Calculated properties

formula & symmetry & theory & remark & average electron effective mass [m_0] \\
\hline
NaSr$_2$AcF$_8$ & Pmmm, No. 47 & r2SCAN meta-GGA & - & 0.53 \\
MnV$_3$O$_9$ & C2/c, No. 15 & r2SCAN+U & - & 16.00 \\
Na$_2$MgZnBi$_2$ & Ibam, No. 72 & r2SCAN+rVV10 & - & 0.35 \\
SnGe$_2$SiO$_8$ & Cmmm, No. 65 & mBJ & - & 0.33 \\
SrPbSb$_2$O$_4$Cl$_2$ & Amm2, No. 38 & optB86b-vdW & - & 0.60 \\
Na$_3$Sr$_2$TaO$_6$ & C2/m, No. 12 & r2SCAN meta-GGA & - & 0.54 \\
Na4TlF5 & C2/m & r2SCAN meta-GGA & - & 0.63 \\
SrPbHf$_2$S$_6$ & Imm2, No. 44 & r2SCAN meta-GGA & doubtful & 0.41 \\